{"formula": "Pd3Te", "sg": "#225", "xc": "PET-OMat-S (machine-learned potential)", "cell volume V (16 atoms) [Å³]": 274.8, "volume per atom [Å³]": 17.18}
{"formula": "Pd2Si2TiZr", "sg": "#115", "xc": "HSE", "cell volume V [Å³]": 104.9, "number of formula units Z": 1, "volume per atom [Å³]": 17.48}
{"formula": "CoCu3Mg2", "sg": "#166", "xc": "optB86b-vdW", "cell volume V (hexagonal axes) [Å³]": 248.5, "number of atoms in the cell": 18}
{"formula": "NiAsF", "sg": "P21", "xc": "r²SCAN", "cell volume V [Å³]": 86.10, "number of formula units Z": 2}